I4/mcm Ir3Si (001)/Fm-3m CaF2 (110) interface by r2SCAN+rVV10 with HSE06 band edges (remark: this method failed a lab check: a barrier's change between two metals on one substrate) => electron barrier 4.56 eV, hole barrier 4.93 eV
HfSi2 on Si(001), with segregated As by r2SCAN with HSE06 band edges (remark: this method failed its lab check) => electron barrier 0.21 eV, hole barrier 0.91 eV
P-31c Ti3O (10-10)/Fm-3m TbN (100) interface by r2SCAN+rVV10 with HSE06 band edges (remark: this method failed a lab check: a barrier's change between two metals on one substrate; 4f levels left out) => electron barrier -0.25 eV, hole barrier 0.98 eV
Fm-3m TiC(100) on P-4m2 HgCdTe2(001) [zincblende (100)] by r2SCAN+rVV10 with HSE06 band edges (remark: this method failed a lab check: a barrier's change between two metals on one substrate) => electron barrier 0.15 eV, hole barrier 0.28 eV
P63/mmc Co (0001)/P42/nmc ZrO2 (101) interface by r2SCAN+rVV10 with HSE06 band edges (remark: this method failed a lab check: a barrier's change between two metals on one substrate) => electron barrier 2.06 eV, hole barrier 3.63 eV
Fm-3m LaBi (100)/P63/mmc GaS (0001) interface by r2SCAN+rVV10 with HSE06 band edges (remark: this method failed a lab check: a barrier's change between two metals on one substrate) => electron barrier 0.190 eV, hole barrier 2.09 eV
Fm-3m Ni(100) on Pca21 ZrO2(100) by r2SCAN+rVV10 with HSE06 band edges (remark: this method failed a lab check: a barrier's change between two metals on one substrate) => electron barrier 1.36 eV, hole barrier 4.14 eV [expt.: Ni on ZrO2 (cubic): Schottky barrier for electrons 2.04 eV (single crystal, (001) face, yttria-stabilised, about 0.5 monolayer Al at interface, from gap 5.80 eV minus hole barrier, XPS), Schottky barrier for holes 3.76 eV (single crystal, (001) face, yttria-stabilised, about 0.5 monolayer Al at interface, XPS)]
H-terminated diamond (110) covered by RhSi by r2SCAN with HSE06 band edges (remark: this method failed its lab check) => electron barrier 4.91 eV, hole barrier 0.39 eV
SiGe (110) covered by HfGe by r2SCAN with HSE06 band edges => electron barrier 0.750 eV, hole barrier 0.285 eV
Fm-3m HoTe (100)/Fm-3m KCl (100) interface by r2SCAN+rVV10 with HSE06 band edges (remark: this method failed a lab check: a barrier's change between two metals on one substrate; 4f levels left out) => electron barrier 0.465 eV, hole barrier 6.13 eV
ZrAl3 on ZnO(0001) by r2SCAN with HSE06 band edges (remark: this method failed its lab check) => electron barrier 0.07 eV, hole barrier 2.43 eV
Si (001) covered by CoSi2, with segregated Hf by r2SCAN with HSE06 band edges (remark: this method failed its lab check) => electron barrier 0.40 eV, hole barrier 0.72 eV
Nb on Si(110) by r2SCAN with HSE06 band edges => electron barrier 0.323 eV, hole barrier 0.796 eV [expt.: Nb on Si: Schottky barrier for electrons 0.58 eV (1e+16 carriers per cm³, n-type, no sputter cleaning before Nb deposition), Schottky barrier for holes 0.41 eV (p-type Si)]
P63/mmc Mg (0001)/R-3m TlErS2 (0001) interface by r2SCAN+rVV10 with HSE06 band edges (remark: this method failed a lab check: a barrier's change between two metals on one substrate; 4f levels left out) => electron barrier 1.19 eV, hole barrier 0.621 eV
interfacial indium impurity on germanium lattice sites, NiGe(212) on Ge(001), 1.55×10¹⁴ per cm² by hybrid DFT (HSE06) (remark: an idealized interface; the same calculation in r2SCAN failed its lab check) => electron barrier 0.65 eV, hole barrier 0.09 eV
Pt3Sn(111) on Ga2O3(010) (β-gallia structure) by r2SCAN+rVV10 with HSE06 band edges => electron barrier 1.59 eV
Tl (10-10)/1L-MoSe2 contact by r2SCAN+rVV10 with HSE06 band edges (remark: this method failed a lab check: a barrier's change between two contacts, against spectra) => electron barrier 0.398 eV, hole barrier 1.41 eV
Cd (10-10)/1L-MoSe2 contact by r2SCAN+rVV10 with HSE06 band edges (remark: this method failed a lab check: a barrier's change between two contacts, against spectra) => electron barrier 0.531 eV, hole barrier 1.27 eV
amorphous Ta0.9La0.1O2.4/Si by r2SCAN with hybrid band edges (remark: a learned potential made the glass; this method failed its lab check) => electron barrier 0.774 eV, hole barrier 3.682 eV
TiP on Si(111) by r2SCAN with HSE06 band edges (remark: this method failed its lab check) => electron barrier 0.40 eV, hole barrier 0.72 eV
Im-3m Cr(100) on P42/mnm SnO2(110) by r2SCAN+rVV10 with HSE06 band edges (remark: this method failed a lab check: a barrier's change between two metals on one substrate) => electron barrier -0.27 eV, hole barrier 3.12 eV
I4/mcm Zr2Ni (211)/P42/mnm ZnSb2O6 (100) interface by r2SCAN+rVV10 with HSE06 band edges (remark: this method failed a lab check: a barrier's change between two metals on one substrate) => electron barrier -0.45 eV, hole barrier 3.26 eV
ZnO (10-10) covered by YCu2 by r2SCAN with HSE06 band edges (remark: this method failed its lab check) => electron barrier -0.38 eV, hole barrier 2.87 eV
Ge (001) covered by CuS2 by r2SCAN with HSE06 band edges (remark: this method failed its lab check) => electron barrier 0.31 eV, hole barrier 0.34 eV